## CoAl2 in I4/mmm
rSCAN results
unit cell volume: 74.89 Å³
number of formula units Z: 2
volume per atom: 12.48 Å³

## MnSbO<sub>4</sub> in I4<sub>1</sub>md
r2SCAN+rVV10 results
unit cell volume: 261.8 Å³
number of formula units Z: 4
volume per atom: 10.91 Å³

## AuAg<sub>2</sub>In in P3m1
r2SCAN results
unit cell volume: 75.04 Å³
number of formula units Z: 1
volume per atom: 18.76 Å³

## SrHf<sub>2</sub>CoP<sub>4</sub> in Cmcm
r2SCAN results
unit cell volume (Z = 4): 629.1 Å³

## La<sub>2</sub>YScO<sub>6</sub> in P1
PBEsol results
unit cell volume: 307.0 Å³
number of formula units Z: 2

## SrCd in Pm-3m
SCAN results
unit cell volume: 64.68 Å³
number of atoms in the cell: 2

## Y<sub>5</sub>Ga<sub>3</sub> in C2/m
r2SCAN results
unit cell volume: 839.4 Å³
number of formula units Z: 4
volume per atom: 26.23 Å³

## Pb<sub>2</sub>Si<sub>3</sub>C<sub>3</sub>Sn<sub>2</sub> in R3m
rev-vdW-DF2 results
unit cell volume (hexagonal axes, 30 atoms): 573.1 Å³